DFT results

Calculations on Ba3LuRuIrO9 [P63mc, #186] with DFT-r2SCAN yield a Ba 5p orbital occupancy per atom of 5.9, a normalized first moment of the occupied Ba 5p projected density of states about the VBM of -12.12 eV, a Lu 5d orbital occupancy per atom of 1.4, a normalized first moment of the occupied Lu 5d projected density of states about the VBM of -3.85 eV, a Lu 4f orbital occupancy per atom of 14 and a normalized first moment of the occupied Lu 4f projected density of states about the VBM of -2.90 eV.
Calculations on Na5CoO2(CO3) [P2, #3] with r2SCAN+U yield a Co 3d orbital occupancy per atom of 7.5, a normalized first moment of the occupied Co 3d projected density of states about the VBM of -1.70 eV, a C 2p orbital occupancy per atom of 1.4, a normalized first moment of the occupied C 2p projected density of states about the VBM of -7.22 eV, an O 2p orbital occupancy per atom of 5.0 and a normalized first moment of the occupied O 2p projected density of states about the VBM of -3.33 eV.
With DFT-r2SCAN, we obtain for Hf2Zn3In3 [Pmmm, #47] an In 5p orbital occupancy per atom of 2.5 and an occupied In 5p band centre relative to EF of -3.70 eV.
With DFT-r2SCAN, we obtain for Y3IrSn3 [C2/m, #12] an Y 4d orbital occupancy per atom of 2.1, an occupied Y 4d band centre relative to EF of -2.07 eV, an Ir 5d orbital occupancy per atom of 8.2, an occupied Ir 5d band centre relative to EF of -2.56 eV, a Sn 5s orbital occupancy per atom of 1.3 and an occupied Sn 5s band centre relative to EF of -7.83 eV.
With DFT-r2SCAN, we obtain for Ca2Pd4InSi3 [P-4m2, #115] a Si 3p orbital occupancy per atom of 3.1 and an occupied Si 3p band centre relative to EF of -3.27 eV.
Calculations on Co8Ge [I4/mmm] with DFT-r2SCAN yield a Co 3d orbital occupancy per atom of 7.8, an occupied Co 3d band centre relative to EF of -2.93 eV, a Ge 4s orbital occupancy per atom of 1.5, an occupied Ge 4s band centre relative to EF of -10.06 eV, a Ge 4p orbital occupancy per atom of 3.3 and an occupied Ge 4p band centre relative to EF of -4.95 eV.
Calculations on TaPtTe5 [Cmcm, #63] with r2SCAN+rVV10 yield a Te 5p orbital occupancy per atom of 4.1 and an occupied Te 5p band centre relative to EF of -3.20 eV.
With DFT-r2SCAN, we obtain for Ti3V3Sn2 [Pmm2, #25] a Ti 3d orbital occupancy per atom of 3.0, an occupied Ti 3d band centre relative to EF of -1.43 eV, a V 3d orbital occupancy per atom of 3.9, an occupied V 3d band centre relative to EF of -1.47 eV, a Sn 5s orbital occupancy per atom of 1.3 and an occupied Sn 5s band centre relative to EF of -8.48 eV.